First-principles data

| Compound | Space group | Theory | Remark | Result |
|---|---|---|---|---|
| Al4O15Sc2Sr6 | C2, #5 | r²SCAN | signs depend on the cell's orientation | second-order non-linear optical coefficient d22 -0.70 pm/V; second-order non-linear optical coefficient d14 -0.17 pm/V; second-order non-linear optical coefficient d23 0.16 pm/V; second-order non-linear optical coefficient d16 -0.07 pm/V |
| o-silicon monophosphide | - | r²SCAN | signs depend on the cell's orientation | second-order non-linear optical coefficient d32 -3.45 pm/V; second-order non-linear optical coefficient d31 -2.94 pm/V; second-order non-linear optical coefficient d33 0.14 pm/V |
| Ga4S7Sn | Pc, #7 | r²SCAN | signs depend on the cell's orientation | second-order non-linear optical coefficient d33 15.0 pm/V; second-order non-linear optical coefficient d32 -5.48 pm/V; second-order non-linear optical coefficient d31 -5.15 pm/V; second-order non-linear optical coefficient d13 1.58 pm/V; second-order non-linear optical coefficient d11 -0.47 pm/V; second-order non-linear optical coefficient d12 -0.09 pm/V |
| KZn2(BO3)Cl2 | R32 | r²SCAN | signs depend on the cell's orientation | second-order non-linear optical coefficient d11 0.60 pm/V |
| BaGaNO | Pca21, #29 | r²SCAN | signs depend on the cell's orientation | second-order non-linear optical coefficient d33 -7.83 pm/V; second-order non-linear optical coefficient d32 2.80 pm/V; second-order non-linear optical coefficient d31 2.66 pm/V |
| GeO6SbSc | P42nm, #102 | r²SCAN | signs depend on the cell's orientation | second-order non-linear optical coefficient d33 -0.68 pm/V; second-order non-linear optical coefficient d31 0.59 pm/V |
| Mg2SeTe | I-42d, #122 | r²SCAN | signs depend on the cell's orientation | second-order non-linear optical coefficient d14 -6.19 pm/V |